Simulation summary

According to PBEsol, La2CdS4 [Fd-3m] has a heat of formation of -1.6 eV/atom.
At the r2SCAN+rVV10 level, Sr₂CaAs₂ [#164] shows an elastic modulus c11 of 67.3 GPa, an elastic modulus c12 of 38.5 GPa, an elastic modulus c13 of 28.7 GPa, an elastic modulus c33 of 50.6 GPa, an elastic modulus c44 of 29.9 GPa and an elastic modulus c14 of -11.9 GPa.
At the HSE06 level, Ta₆Mo(101̄1) surface [#148] (thickness t = 8.2 Å) (remark: doubtful: it includes the strain energy of another functional's geometry) shows an E_surf of 3.0 J/m².
According to HSE06, AgAlGeS₄ [#82] (-1% uniaxial deformation along [001]) has a calculated direct band gap of 3.459 eV, a reciprocal of the direction-averaged inverse hole effective mass of 1.202 m0 and a median optical excitation energy of 6.911 eV.